Calculated properties

At the r2SCAN+rVV10 level, Ga₂TeSe₄ in #87 (at 300 K) shows a cutoff frequency for 50% of the phonon heat transport of 40 cm⁻¹ and a cutoff frequency for 90% of the phonon heat transport of 104 cm⁻¹. According to r2SCAN+rVV10, SrBaAs₄ in #6 (at 300 K) has a cutoff frequency for 50% of the phonon heat transport of 43 cm⁻¹ and a cutoff frequency for 90% of the phonon heat transport of 102 cm⁻¹. According to r2SCAN meta-GGA, RhScF₆ in #148 (at 300 K) has a cutoff frequency for 50% of the phonon heat transport of 68 cm⁻¹ and a cutoff frequency for 90% of the phonon heat transport of 259 cm⁻¹. According to r2SCAN+U, MoTaHfO₆ in #163 (at 300 K) has a cutoff frequency for 50% of the phonon heat transport of 54 cm⁻¹ and a cutoff frequency for 90% of the phonon heat transport of 196 cm⁻¹. At the r2SCAN+rVV10 level, AlInZnSe₄ in #82 (at 600 K) shows a cutoff frequency for 50% of the phonon heat transport of 36 cm⁻¹ and a cutoff frequency for 90% of the phonon heat transport of 65 cm⁻¹. At the r2SCAN meta-GGA level, Zn2MnAl3S8 in R-3m (at 600 K) shows a cutoff frequency for 50% of the phonon heat transport of 60 cm⁻¹ and a cutoff frequency for 90% of the phonon heat transport of 174 cm⁻¹. According to r2SCAN meta-GGA, Ti₂GeSi₃ in #20 (at 300 K) has a cutoff frequency for 50% of the phonon heat transport of 80 cm⁻¹ and a cutoff frequency for 90% of the phonon heat transport of 223 cm⁻¹. According to r2SCAN+rVV10, CdZnSe2 in Cm (at 300 K) has a cutoff frequency for 50% of the phonon heat transport of 30 cm⁻¹ and a cutoff frequency for 90% of the phonon heat transport of 85 cm⁻¹. According to r2SCAN+rVV10, AlSiSe₃ in #162 (at 300 K) has a cutoff frequency for 50% of the phonon heat transport of 57 cm⁻¹ and a cutoff frequency for 90% of the phonon heat transport of 105 cm⁻¹. According to r2SCAN+U, InFeMgO₄ in #74 (at 600 K) has a cutoff frequency for 50% of the phonon heat transport of 66 cm⁻¹ and a cutoff frequency for 90% of the phonon heat transport of 188 cm⁻¹. At the r2SCAN meta-GGA level, Al₈SbAs₇ in #216 (at 600 K) shows a cutoff frequency for 50% of the phonon heat transport of 60 cm⁻¹ and a cutoff frequency for 90% of the phonon heat transport of 116 cm⁻¹. At the r2SCAN meta-GGA level, PtCuPS₂ in #36 (at 600 K) shows a cutoff frequency for 50% of the phonon heat transport of 52 cm⁻¹ and a cutoff frequency for 90% of the phonon heat transport of 110 cm⁻¹. At the r2SCAN meta-GGA level, AlLiAs₂O₇ in #5 (at 300 K) shows a cutoff frequency for 50% of the phonon heat transport of 78 cm⁻¹ and a cutoff frequency for 90% of the phonon heat transport of 243 cm⁻¹. According to r2SCAN meta-GGA, Mg₂SeS in #115 (at 300 K) has a cutoff frequency for 50% of the phonon heat transport of 59 cm⁻¹ and a cutoff frequency for 90% of the phonon heat transport of 129 cm⁻¹. According to r2SCAN meta-GGA, olivine-type GaYCaO₄ (at 600 K) has a cutoff frequency for 50% of the phonon heat transport of 66 cm⁻¹ and a cutoff frequency for 90% of the phonon heat transport of 162 cm⁻¹. According to r2SCAN meta-GGA, orthorhombic Co₂Si (at 300 K) has a cutoff frequency for 50% of the phonon heat transport of 97 cm⁻¹ and a cutoff frequency for 90% of the phonon heat transport of 234 cm⁻¹. According to r2SCAN meta-GGA, BeAlSiO₅H in #14 (at 300 K) has a cutoff frequency for 50% of the phonon heat transport of 102 cm⁻¹. At the r2SCAN+U level, tavorite LiFe(SO4)F in P-1 (at 300 K) shows a cutoff frequency for 50% of the phonon heat transport of 58 cm⁻¹. At the r2SCAN+rVV10 level, AlIn₄AgTe₈ in #111 (at 300 K) shows a cutoff frequency for 50% of the phonon heat transport of 25 cm⁻¹ and a cutoff frequency for 90% of the phonon heat transport of 51 cm⁻¹. At the r2SCAN meta-GGA level, Ge₂TeS in #11 (at 300 K) shows a cutoff frequency for 50% of the phonon heat transport of 48 cm⁻¹ and a cutoff frequency for 90% of the phonon heat transport of 104 cm⁻¹. At the r2SCAN meta-GGA level, GaO in #92 (at 600 K) shows a cutoff frequency for 50% of the phonon heat transport of 50 cm⁻¹ and a cutoff frequency for 90% of the phonon heat transport of 172 cm⁻¹. According to r2SCAN meta-GGA, Y2MnScS6 in P21/c (at 600 K) has a cutoff frequency for 50% of the phonon heat transport of 59 cm⁻¹ and a cutoff frequency for 90% of the phonon heat transport of 207 cm⁻¹. According to r2SCAN meta-GGA, Lu₂BaO₄ in #227 (at 600 K) has a cutoff frequency for 50% of the phonon heat transport of 42 cm⁻¹ and a cutoff frequency for 90% of the phonon heat transport of 119 cm⁻¹. According to r2SCAN meta-GGA, BaTa2O6 in Pbam (at 600 K) has a cutoff frequency for 50% of the phonon heat transport of 100 cm⁻¹ and a cutoff frequency for 90% of the phonon heat transport of 390 cm⁻¹. At the r2SCAN meta-GGA level, Cu₃CsO₂ in #164 (at 300 K) shows a cutoff frequency for 50% of the phonon heat transport of 57 cm⁻¹ and a cutoff frequency for 90% of the phonon heat transport of 174 cm⁻¹. According to r2SCAN meta-GGA, A15 AuV₃ in #223 (at 600 K) has a cutoff frequency for 50% of the phonon heat transport of 79 cm⁻¹ and a cutoff frequency for 90% of the phonon heat transport of 215 cm⁻¹. At the r2SCAN+U level, MnCa₂SbO₆ in #2 (at 600 K) shows a cutoff frequency for 50% of the phonon heat transport of 78 cm⁻¹ and a cutoff frequency for 90% of the phonon heat transport of 303 cm⁻¹. According to r2SCAN meta-GGA, RhZnBa₂O₆ in #225 (at 600 K) has a cutoff frequency for 50% of the phonon heat transport of 78 cm⁻¹ and a cutoff frequency for 90% of the phonon heat transport of 398 cm⁻¹. According to r2SCAN+U, Ba2MnTeO6 in Fm-3m (at 600 K) has a cutoff frequency for 50% of the phonon heat transport of 72 cm⁻¹ and a cutoff frequency for 90% of the phonon heat transport of 213 cm⁻¹. At the r2SCAN meta-GGA level, PtN2 in Pa-3 (at 300 K) shows a cutoff frequency for 50% of the phonon heat transport of 122 cm⁻¹ and a cutoff frequency for 90% of the phonon heat transport of 205 cm⁻¹. According to r2SCAN+U, α-PbO2-type MnF₂ (at 300 K) has a cutoff frequency for 50% of the phonon heat transport of 66 cm⁻¹ and a cutoff frequency for 90% of the phonon heat transport of 217 cm⁻¹. According to r2SCAN meta-GGA, FeAl6 in Cmcm (at 600 K) has a cutoff frequency for 50% of the phonon heat transport of 96 cm⁻¹ and a cutoff frequency for 90% of the phonon heat transport of 272 cm⁻¹.